DFT results

crystal	symmetry	case	theory	remark	result
cubic ZrC(100)/cubic ZnS(100) stack	-	-	r²SCAN+rVV10	-	minimum atom–atom distance between film and substrate 2.01 Å; interfacial dipole -0.85 eV
NbAs	I41md	electrons	r²SCAN + spin-orbit coupling	The undoped crystal's own electrons and holes change the coefficient by 10 μV/K or more up to 10²⁰ per cm³ at 300 K, up to 10²¹ at 600 K and up to 10²¹ at 900 K, and the second set's often at heavier doping and lower temperature too. Those values hang on the overlap, and on giving electrons and holes the same relaxation time. r2SCAN can close a real gap. HSE06 gives these bands no gap	largest ratio of power factor to scattering time at 300 K 33 ×10¹⁰ W/(m K² s); largest ratio of power factor to scattering time at 600 K 66 ×10¹⁰ W/(m K² s); largest ratio of power factor to scattering time at 900 K 67 ×10¹⁰ W/(m K² s)
InGeSbO6	P42nm	at 600 K	r²SCAN	-	third-order force as a percentage of the second-order force for classical thermal displacements 18; percentage contribution of four-phonon processes to the scattering of heat-carrying phonons 6; wave-like tunneling share of κ_L in percent 8
amorphous Se-Ge-Sb (25 at.% Ge and 18 at.% Sb, balance Se)	-	-	r²SCAN+rVV10	a learned potential made the glass; its conductivities tend to be high	k_min(300 K) in the Cahill-Pohl model 0.29 W m-1 K-1; high-temperature limit of the Cahill-Pohl minimum thermal conductivity 0.29 W m-1 K-1; longitudinal sound velocity 2.38 km/s; transverse acoustic velocity 1.31 km/s
Ti3NbSn2N2	P3m1	-	r²SCAN	-	number of 3d electrons per titanium atom in filled states 2.8; occupied Ti 3d band centre relative to E_F -2.66 eV; number of 4d electrons per niobium atom in filled states 4.0; occupied Nb 4d band centre relative to E_F -3.03 eV; number of 5s electrons per tin atom in filled states 1.4; occupied Sn 5s band centre relative to E_F -7.98 eV
Ba2O8Te3	#15	-	r²SCAN+rVV10	-	Pugh's ductility index (B/G) 2.15; P-wave velocity V_P 2.43 km/s; shear-wave speed c_s 1.30 km/s; average sound speed v_avg 1.45 km/s; Θ_D 150 K; κ_L,min 0.33 W m-1 K-1
AgBi2Cs5	#166	-	r²SCAN+rVV10	-	formation enthalpy -0.49 eV atom⁻¹
bertrandite Be4H2O9Si2	-	-	AM05	-	elastic stiffness constant C33 215 GPa; elastic stiffness constant C44 85.7 GPa; elastic stiffness constant C66 60.4 GPa
CaGa2O4 (monocalcium gallate)	#14	Mg incorporated on the Ga sublattice, 4e site at (0.24, 0.06, 0.37), most favorable growth conditions for the defect	r²SCAN with HSE06 band edges	-	energy of defect formation with the Fermi level at the gap centre 1.51 eV
Ag4Ba2In5	#69	-	r²SCAN	-	modulus of elasticity in shear 20.5 GPa; Young's modulus 54.1 GPa; Poisson coefficient 0.32; density ρ 7.22 g/cm3; bulk modulus 48.0 GPa; universal anisotropy 0.72
KY(SO4)2 (potassium yttrium double sulfate)	#147	-	r²SCAN shifted to the HSE06 gap	-	refractive index n (λ → ∞) 1.56; high-frequency dielectric constant 2.43; RI at 589 nm 1.57; birefringence in the long-wavelength limit 0.023; birefringence Δn at 589 nm 0.023; Abbe number (ν_d) 72
Ag5Ca6Sn	#71	-	r²SCAN	-	C44 22.2 GPa; C55 12.9 GPa; C66 24.8 GPa
monoclinic zirconium oxide	-	Ce incorporated on the Zr sublattice	HSE06	further charges may be stable	(-/0) CTL above the VBM 3.53 eV; (-/0) CTL below the CBM 1.73 eV
ordered InSb0.5P0.5	#122	-	HSE06 + spin-orbit coupling	-	intrinsic electrical conductivity divided by the relaxation time at 600 K 0.0030 ×10¹⁸ per Ω m s; intrinsic electrical conductivity divided by the relaxation time at 900 K 0.054 ×10¹⁸ per Ω m s
AlLiSe4Ti	#82	-	r²SCAN	-	optical transition energy (median) 4.392 eV
C6H8O4Zn	P-1	electrons	r²SCAN + spin-orbit coupling	The electrons are so heavy that they may hop rather than move in bands, which the calculation assumes	Seebeck coefficient at 600 K and a carrier concentration of 1e+18 cm⁻³ -781 μV K⁻¹; Seebeck coefficient at 600 K and a carrier concentration of 1e+19 cm⁻³ -583 μV K⁻¹; Seebeck coefficient at 600 K and a carrier concentration of 1e+20 cm⁻³ -384 μV K⁻¹; Seebeck coefficient at 600 K and a carrier concentration of 1e+21 cm⁻³ -187 μV K⁻¹
AgMgSn2Te4	P2/m	-	r²SCAN+rVV10	-	intensity reflection coefficient at 450 nm 53 %; intensity reflection coefficient at 550 nm 44 %; intensity reflection coefficient at 633 nm 48 %; intensity reflection coefficient at 650 nm 48 %
N6Ti2Zn3Zr	#157	-	PBEsol	-	formation enthalpy -0.95 eV atom⁻¹
tetragonal CoPt(100)/rhombohedral SbI3(01-12) stack	-	-	r²SCAN+rVV10	-	minimum atom–atom distance between film and substrate 2.61 Å; interfacial dipole -0.0353 eV
AuInZr	#216	-	r²SCAN+rVV10	-	density ρ 10.01 g/cm3; energy relative to competing phases -53 meV per atom; E_coh 4.75 eV atom⁻¹
CaLa5Pt6	Immm	-	r²SCAN	-	mean imaginary part of the interband dielectric function from 800 to 2500 nm 15
dittmarite-type KMgPO4·H2O	-	-	r²SCAN	-	powder SHG coefficient 0.50 pm/V; maximum SHG coefficient d for parallel pump and harmonic polarizations 1.16 pm/V; Miller δ 0.169 pm/V
Y3Ga0.25Al0.75C	#221	random substitutional alloy	r²SCAN	-	mean first-shell distance R for Y–Ga pairs 3.44 Å; mean first-shell distance R for Y–Al pairs 3.45 Å
α-hafnium molybdate	-	Nb incorporated on the Hf sublattice, Wyckoff 4f, x = 1/3, y = 2/3, z = 0.03	r²SCAN+rVV10 with HSE06 band edges	-	no. of unpaired electrons for defect charge +1 0.00; no. of unpaired electrons for defect charge 0 1; no. of unpaired electrons for defect charge -1 2